Fe1 Hf2 Mn3 (R-3m), +1.5% biaxial strain in the (10-10) plane; SevenNet-l3i5 (machine-learned potential); strain energy 3.518 meV/atom; average in-plane stress (tensile positive) 2.590 GPa
Al4 As3 Sb1 (Pmm2), +1% biaxial strain in the (001) plane, other dimensions held; PET-OMAD-S (machine-learned potential); strain energy 2.071 meV/atom; average in-plane stress (tensile positive) 1.338 GPa
As1 Se1 Sm1 (P4/nmm), -3.6% biaxial strain in the (001) plane, other dimensions held; SevenNet-0 (machine-learned potential); strain energy 39.17 meV/atom; average in-plane stress (tensile positive) -7.943 GPa
zirconium germanate (Cmmm), -2.25% uniaxial strain along [100]; SevenNet-l3i5 (machine-learned potential); strain energy 5.589 meV/atom; tension-positive uniaxial stress -6.865 GPa
In3Al2P2Sb3 (R3m), +1.5% biaxial strain in the (0001) plane; SevenNet-0 (machine-learned potential); strain energy 3.040 meV/atom; average in-plane stress (tensile positive) 1.063 GPa
infinite-layer CaCuO2, -0.75% uniaxial strain along [110]; PET-MAD-S 1.6 (machine-learned potential); strain energy 0.704 meV/atom; tension-positive uniaxial stress -2.572 GPa
In1 N4 Sc2 Y1 (P4/mmm), +1% biaxial strain in the (001) plane; DFT-LDA; strain energy 2.947 meV/atom; average in-plane stress (tensile positive) 3.990 GPa
Bi1 La3 Lu1 Sb3 (Amm2), -0.75% biaxial strain in the (001) plane; PET-OMAD-S (machine-learned potential) (remark: doubtful: it relaxed to a cell whose proportions differ from the given one's by over 8%); strain energy 0.988 meV/atom; average in-plane stress (tensile positive) -0.601 GPa
calcium thioaluminate (R-3m), +3% shear strain between [1-100] and [0001]; PBEsol+D3(BJ); strain energy 0.848 meV/atom; shearing stress 0.425 GPa
Mg1 Pb1 S1 Se1 (R3m), +2.4% uniaxial strain along [0001]; GGA-PBEsol; strain energy 3.002 meV/atom; tension-positive uniaxial stress 1.800 GPa
BaNbP2O8 (C2/m), +0.75% uniaxial strain along [100]; GGA-PBEsol; strain energy 0.199 meV/atom; tension-positive uniaxial stress 0.366 GPa
Cs2Ga2BrCl5 (P1), +2% biaxial strain in the (001) plane, other dimensions held; GGA-PBEsol; strain energy 1.727 meV/atom; average in-plane stress (tensile positive) 0.364 GPa
AgBi2S3Cl (P21/m), +2% biaxial strain in the (001) plane, other dimensions held; GGA-PBEsol; strain energy 5.570 meV/atom; average in-plane stress (tensile positive) 2.145 GPa
L12 Au3Cu, -1% biaxial strain in the (110) plane; PET-OMat-S (machine-learned potential); strain energy 1.249 meV/atom; average in-plane stress (tensile positive) -1.208 GPa
Al4 Ba1 S8 Sr1 (C222), -1% biaxial strain in the (100) plane; GGA-PBEsol; strain energy 1.085 meV/atom; average in-plane stress (tensile positive) -0.753 GPa
Sn2Ge2SSe3 (Pm), +2% biaxial strain in the (001) plane; rev-vdW-DF2; strain energy 4.946 meV/atom; average in-plane stress (tensile positive) 1.456 GPa
bromellite (beryllium oxide), +1% uniaxial strain along [1-100]; SG4; strain energy 0.765 meV/atom; tension-positive uniaxial stress 3.869 GPa
BSiPN4 (R3), +3% biaxial strain in the (10-10) plane; GGA-PBEsol; strain energy 29.07 meV/atom; average in-plane stress (tensile positive) 12.72 GPa
silicon (C2/m), +1% uniaxial strain along [100]; SCC-DFTB (tight binding); strain energy 0.873 meV/atom; tension-positive uniaxial stress 1.327 GPa
C1 Ge3 Si6 (Cm), +1.5% uniaxial strain along [001]; MACE-MPA-0 (machine-learned potential); strain energy 1.851 meV/atom; tension-positive uniaxial stress 2.070 GPa
LaLuO3 (Pnma), +2% biaxial strain in the (001) plane, other dimensions held; PET-MAD-S 1.6 (machine-learned potential); strain energy 10.50 meV/atom; average in-plane stress (tensile positive) 5.572 GPa
Ag8Cu (C2/m), +4.5% biaxial strain in the (100) plane; GFN1-xTB (tight binding); strain energy 24.67 meV/atom; average in-plane stress (tensile positive) 3.916 GPa
As3 Ga4 In3 P4 (R3m), -4.5% biaxial strain in the (0001) plane; r²SCAN; strain energy 51.63 meV/atom; average in-plane stress (tensile positive) -8.248 GPa
zinc metatitanate (P-1), +1% biaxial strain in the (001) plane; rigid-ion Morse (force field); strain energy 1.084 meV/atom; average in-plane stress (tensile positive) 1.215 GPa